Computed values

We ran r2SCAN on CdCrO6SnSr (space group F-43m, no. 216) and found that its unit cell volume is 480.9 Å³, its number of atoms in the cell is 40 and its volume per atom is 12.02 Å³.
We ran PBEsol on Ag3SbTe4 (space group C2/m, no. 12) and found that its unit cell volume (Z = 2) is 407.9 Å³ and its volume per atom is 25.50 Å³.
When F2LuSe2Y (space group R-3m, no. 166) is calculated with PET-MAD-S 1.6 (machine-learned potential), the volume of the unit cell (hexagonal axes, 18 atoms) is 368.9 Å³.
We ran r2SCAN+rVV10 on Nb7S2Se14Ti2W (space group P-6m2, no. 187) and found that its unit-cell volume is 532.0 Å³, its number of formula units Z is 1 and its volume per atom is 20.46 Å³.
When Nb15VMn15Be intermetallic (space group R3m, no. 160) is calculated with r2SCAN, the unit-cell volume (hexagonal axes, 96 atoms) is 1347 Å³ and the volume per atom is 14.03 Å³.
When Ge6Si5Sn (space group P-4m2, no. 115) is calculated with PBE, the volume of the conventional unit cell is 277.0 Å³ and the number of atoms in the cell is 12.
When Ti5Ir3 intermetallic (space group P4/mmm, no. 123) is calculated with PBEsol, the volume of the unit cell (Z = 1) is 118.6 Å³ and the volume per atom is 14.83 Å³.
When the lanthanum iron gallium carbide LaFe10Ga3C (space group Fmm2, no. 42) is calculated with PBE, the volume of the unit cell (Z = 8) is 1606 Å³.